Simulation summary

compound; space group; functional; mean atoms-in-molecules (AIM) basin volume for Y [Å^3]; mean atoms-in-molecules (AIM) basin volume for Pt [Å^3]; mean atoms-in-molecules (AIM) basin volume for Al [Å^3]
Al₂Pt₄Y₃; C2/m; r2SCAN meta-GGA; 15.5; 29.7; 8.9